{"compound": "orthorhombic LaY2RhPd2In3", "space_group": "#38", "method": "PBEsol", "unit cell volume (Z = 2) [Å³]": 389.9}
{"compound": "monoclinic Fe2Te3Se", "space_group": "#6", "method": "LDA", "cell volume [Å³]": 115.9, "number of formula units Z": 1}
{"compound": "trigonal InAl7N8", "space_group": "#156", "method": "r2SCAN", "unit cell volume [Å³]": 176.1, "number of atoms in the cell": 16, "volume per atom [Å³]": 11.01}
{"compound": "hexagonal MnPdGe", "space_group": "#189", "method": "r2SCAN", "volume of the unit cell [Å³]": 138.5, "number of atoms in the cell": 9}
{"compound": "rhombohedral Sn5SiN8", "space_group": "#166", "method": "r2SCAN", "unit cell volume (hexagonal axes, 42 atoms) [Å³]": 519.5}
{"compound": "orthorhombic Pb3SSeTe", "space_group": "#44", "method": "PET-OMAD-S (machine-learned potential)", "volume of the conventional unit cell (12 atoms) [Å³]": 350.7}
{"compound": "InAlO3", "space_group": "Pnma", "method": "r²SCAN+rVV10", "unit cell volume [Å³]": 233.2, "number of atoms in the cell": 20}
{"compound": "TiNiSi-type TiPtGe", "method": "MACE-MPA-0 (machine-learned potential)", "unit-cell volume (Z = 4) [Å³]": 189.9}
{"compound": "trigonal Nb10Ge7", "space_group": "#162", "method": "r2SCAN", "conventional cell volume [Å³]": 284.6, "number of formula units Z": 1}
{"compound": "SnO2", "space_group": "P3221", "method": "PBE", "unit cell volume (Z = 3) [Å³]": 161.7}
{"compound": "orthorhombic Y5ScIn6", "space_group": "#71", "method": "r2SCAN", "volume of the conventional unit cell (Z = 2) [Å³]": 618.2}
{"compound": "Rb2ClBr", "space_group": "P4/mmm", "method": "r2SCAN", "cell volume [Å³]": 155.9, "number of formula units Z": 1}
{"compound": "monoclinic Ti3Co7", "space_group": "#12", "method": "r2SCAN", "cell volume (Z = 2) [Å³]": 229.1}
{"compound": "orthorhombic Zn2TaN3", "space_group": "#26", "method": "r²SCAN+rVV10", "volume of the conventional unit cell [Å³]": 305.0, "number of atoms in the cell": 24}
{"compound": "Tl2SrTa2O7", "space_group": "C2/m", "method": "r²SCAN+rVV10", "unit cell volume [Å³]": 356.2, "number of formula units Z": 2}
{"compound": "body-centered cubic Ag3PO4", "method": "PBEsol", "conventional cell volume [Å³]": 213.0, "number of formula units Z": 2, "volume per atom [Å³]": 13.31}
{"compound": "higher manganese silicide Mn15Si26", "method": "r²SCAN+rVV10", "volume of the unit cell (Z = 4) [Å³]": 1901}
{"compound": "tetragonal WPtNi2", "space_group": "#119", "method": "r²SCAN+rVV10", "conventional cell volume (8 atoms) [Å³]": 101.9}
{"compound": "hexagonal In3V3N8", "space_group": "#174", "method": "PBE", "cell volume (Z = 1) [Å³]": 213.6}
{"compound": "CrB-type YSi", "space_group": "Cmcm", "method": "r²SCAN0", "cell volume V [Å³]": 172.3, "number of formula units Z": 4}
{"compound": "CdHgSeTe", "space_group": "P3m1", "method": "PBEsol", "volume of the unit cell [Å³]": 125.8, "number of formula units Z": 1}
{"compound": "rhombohedral LiAgPb2F6", "space_group": "#148", "method": "r2SCAN", "unit-cell volume (hexagonal axes) [Å³]": 439.8, "number of atoms in the cell": 30}
{"compound": "cubic Lu4Se3S", "space_group": "#221", "method": "PET-OMAD-S (machine-learned potential)", "conventional cell volume (8 atoms) [Å³]": 168.0}
{"compound": "B2 TmAu", "method": "PBEsol", "unit-cell volume [Å³]": 44.14, "number of formula units Z": 1}